compound	space group	functional	remark	result
Sr2CoRu3Si4	P-4m2	r²SCAN	metallic, and in good metals electrons carry most of the heat	bulk/shear modulus ratio 1.23; speed of sound (longitudinal) 5.35 km/s; transverse speed of sound 3.34 km/s; Debye velocity 3.68 km/s; θ_D 419 K; minimum lattice contribution to the thermal conductivity 0.98 W/(m K)
PtF4	Cmce	r2SCAN+rVV10	-	electron effective mass along c 1.4 mₑ; electron effective mass along [100] 2.0 mₑ; electron effective mass m_e* along the b direction 4.2 mₑ
SnTeO4	Pnc2	r²SCAN	-	tin electric field gradient (V_zz) -5.84 ×10²¹ V/m²; Sn-site field-gradient asymmetry parameter 0.72; tellurium electric field gradient (V_zz) -33.4 ×10²¹ V/m²; Te-site field-gradient asymmetry parameter 0.28
InSiS3	C2/m	r2SCAN+rVV10	-	electron effective mass m_e* along the b direction 0.19 mₑ; electron mass in a direction 3° away from the perpendicular to the b–c plane 1.2 mₑ; m_e* at 3° from c 4.6 mₑ